Q: What does DD-RSH-CAM give for magnesium replacing indium (Mg(In)) in orthorhombic BiInS3 [Pnma, No. 62]?
A: The transition level above valence band (+1/-1) is 0.74 eV and the transition level below conduction band (+1/-1) is 1.55 eV.

Q: What does r2SCAN with HSE06 band edges give for Zn on Zr's site in ZrO2 [Pca21] (remark: further charges may be stable)?
A: The transition level above valence band (0/-2) is 1.29 eV and the transition level below conduction band (0/-2) is 4.20 eV.

Q: What does r2SCAN with HSE06 band edges give for an oxygen self-interstitial (O(i)) in orthorhombic Cu2O3 [Fdd2, No. 43]?
A: The transition level above valence band (+1/0) is 0.46 eV and the transition level below conduction band (+1/0) is 1.08 eV.

Task: estimate the DD-RSH-CAM result for an oxygen vacancy defect (Vac(O)) in orthorhombic CaPt3O6 [Cmmm, No. 65] (site 8p at 0.21 0.37 0).
Answer: transition level above valence band (0/-1) 0.34 eV and transition level below conduction band (0/-1) 0.88 eV

Task: estimate the HSE result for an oxygen self-interstitial (O(i)) in hexagonal Sc2(SeO3)3 [P63/m, No. 176].
Answer: transition level above valence band (0/-2) 4.03 eV and transition level below conduction band (0/-2) 1.68 eV

Task: estimate the r2SCAN+rVV10 with HSE06 band edges result for magnesium replacing terbium (Mg(Tb)) in trigonal Tb2SiCl2 [P-3m1, No. 164] (remark: 4f levels left out).
Answer: transition level above valence band (0/-1) 0.03 eV and transition level below conduction band (0/-1) 0.16 eV

Q: What does HSE give for a sulfur-on-phosphorus antisite defect (S(P)) in rhombohedral CdInPS [R3m, No. 160]?
A: The transition level above valence band (+1/0) is 1.56 eV and the transition level below conduction band (+1/0) is 0.01 eV.

Q: What does r2SCAN with HSE06 band edges give for magnesium replacing yttrium (Mg(Y)) in rhombohedral Y3IrO6 [R-3, No. 148] (remark: further charges may be stable)?
A: The transition level above valence band (0/-1) is 0.96 eV and the transition level below conduction band (0/-1) is 2.89 eV.

Task: estimate the DD-RSH-CAM result for a sulfur vacancy defect (Vac(S)) in orthorhombic BaCuScS3 [Cmcm, No. 63] (site 8f at 0 0.37 0.55) (remark: further charges may be stable).
Answer: transition level above valence band (+2/+1) 1.42 eV, transition level below conduction band (+2/+1) 0.83 eV, transition level above valence band (+1/0) 1.73 eV and transition level below conduction band (+1/0) 0.51 eV

Task: estimate the HSE result for a complex of fluorine replacing carbon and arsenic replacing silicon (F(C)–As(Si)) in 4H-SiC (remark: at or just beyond a band edge in HSE06).
Answer: transition level above valence band (+3/+2) -0.10 eV, transition level below conduction band (+3/+2) 3.24 eV, transition level above valence band (0/-1) 3.24 eV and transition level below conduction band (0/-1) -0.10 eV

Q: What does r2SCAN with HSE06 band edges give for magnesium replacing aluminum (Mg(Al)) in β-AgAlO2 (remark: further charges may be stable)?
A: The transition level above valence band (0/-1) is 1.29 eV and the transition level below conduction band (0/-1) is 1.09 eV.

Task: estimate the HSE result for La on Hf's site next to Lu on Hf's site in monoclinic HfO2 [P21/c] (remark: the host may rearrange around La_Hf–Lu_Hf(+1); the host may rearrange around La_Hf–Lu_Hf(0)).
Answer: transition level above valence band (+1/0) 0.59 eV and transition level below conduction band (+1/0) 5.09 eV

Q: What does HSE give for nickel replacing magnesium (Ni(Mg)) in cubic ordered Mg0.25Cd0.75O [P-43m, No. 215]?
A: The transition level above valence band (+1/0) is 1.47 eV and the transition level below conduction band (+1/0) is 0.36 eV.

Q: What does r2SCAN with HSE06 band edges give for interstitial H in BaMgO2 [Cmcm]?
A: The transition level above valence band (+1/-1) is 3.52 eV and the transition level below conduction band (+1/-1) is 1.16 eV.

Q: What does PBE0 give for a complex of strontium replacing lanthanum and silicon replacing lanthanum (Sr(La)–Si(La)) in hexagonal La2O3 [P-3m1, No. 164]?
A: The transition level above valence band (+1/0) is 1.14 eV and the transition level above valence band (0/-2) is 5.19 eV.

Task: estimate the HSE result for interstitial H in calcium ferrite-type MgAl2O4 [Pnma].
Answer: transition level above valence band (+1/-1) 4.68 eV and transition level below conduction band (+1/-1) 2.46 eV